Computed values

| crystal | symmetry | system | functional | p-type Seebeck coefficient S (AMSET, p = 10²¹ cm⁻³, T = 600 K) [μV/K] |
|---|---|---|---|---|
| CeCu2P2 (cerium copper phosphide) | P-3m1, No. 164 | temperature: 600, carriers: holes, doping: 21 | AMSET in r²SCAN with spin-orbit coupling | 195 |